DFT results

Crystal & Space group & Theory & Result \\
\hline
HfTaW4 & Cmmm & TM & unit cell volume (Z = 2) 201.9 Å³ \\
triclinic Be₂ScWS₃O₃ & P1, #1 & HSE06 & unit cell volume (Z = 1) 132.0 Å³; volume per atom 13.20 Å³ \\
KScS2 & P-3m1 & PBEsol & volume of the unit cell 89.99 Å³; number of atoms in the cell 4; volume per atom 22.50 Å³ \\
tetragonal NdCo₉Ga₄ & I4/mcm, #140 & r2SCAN & conventional cell volume (56 atoms) 748.2 Å³ \\